When ZrAlN$_{2}$ (I4$_{1}$/amd) is calculated with HSE06, the formation energy per atom is -1.31 eV atom⁻¹.

When sodalite-type Na$_{4}$Al$_{3}$Si$_{3}$O$_{12}$(BH$_{4}$) is calculated with r²SCAN, the formation energy per atom is -2.42 eV atom⁻¹.

When T′-lanthanum copper oxide (I4/mmm) is calculated with HSE06, the formation energy per atom is -2.67 eV atom⁻¹.

When TaNb$_{3}$N$_{5}$ (Cm) is calculated with PBEsol, the formation energy per atom is -1.28 eV atom⁻¹.

When Sc$_{2}$Zr$_{3}$Zn$_{2}$ (R3m) is calculated with PBEsol, the formation energy per atom is -0.17 eV atom⁻¹.

We ran PBEsol+D3(BJ) on In$_{3}$GaAl$_{2}$Sb$_{6}$ (P$\bar{4}$m2) (remark: doubtful: it includes the strain energy of another functional's geometry) and found that its formation energy per atom is 0.00 eV atom⁻¹.

When ZrAuAl (F$\bar{4}$3m) is calculated with r²SCAN, the formation energy per atom is -0.66 eV atom⁻¹.

We ran LDA on NiWSb$_{2}$ (P6$_{3}$/mmc) and found that its formation energy per atom is 0.15 eV atom⁻¹.